DFT results

formula  space group  functional  remark  result
Ti5NbSn2  P-4m2  r²SCAN  -  real part of the dielectric constant at a wavelength of 633 nm -1.1; imaginary part of the relative permittivity at 633 nm 23
La3Pd7Au2  R-3m  r²SCAN  metallic, and in good metals electrons carry most of the heat  ratio of bulk modulus to shear modulus 3.70; longitudinal sound velocity 3.90 km/s; transverse elastic wave velocity v_t 1.74 km/s; average sound velocity 1.96 km/s; Debye characteristic temperature 216 K; κ_L,min 0.56 W/(m·K)